Formula	Space group	Functional	Result
orthorhombic Ca3SiBr2	Immm, orthorhombic	r²SCAN+rVV10	cell volume (12 atoms) 340.6 Å³
monoclinic Sc3Te2Se	C2/m, monoclinic	r2SCAN	volume of the conventional unit cell 570.5 Å³; number of formula units Z 4
monoclinic MoNa2O3	C2/m, monoclinic	PBEsol	conventional cell volume 267.6 Å³; number of atoms in the cell 24
tetragonal SnPt4	I4/m, tetragonal	LAK	unit-cell volume 169.2 Å³; number of formula units Z 2
trigonal Al2Ta4CN	P-3m1, trigonal	LDA	unit cell volume 109.2 Å³; number of atoms in the cell 8
TiNbMo2	P2/m	PBEsol	unit-cell volume 63.46 Å³; number of formula units Z 1; volume per atom 15.87 Å³
TaVO5	P4/n	r²SCAN+rVV10	unit-cell volume (Z = 2) 176.7 Å³
La2RhTe	R-3m	PET-OMat-S (machine-learned potential)	cell volume V (hexagonal axes, Z = 3) 365.5 Å³; volume per atom 30.46 Å³
orthorhombic Al4VNbSc2Sb4	C222, orthorhombic	PBEsol	cell volume (Z = 2) 455.1 Å³
AuCu3-type Pd3Mg	-	PBE	volume of the conventional unit cell (Z = 1) 62.41 Å³
K4(SeS)(CO3)	P3m1	r2SCAN	unit cell volume (10 atoms) 233.9 Å³
orthorhombic ordered Mg0.5Zn0.5Te	Pmc2_1, orthorhombic	OFR2	unit cell volume (8 atoms) 242.8 Å³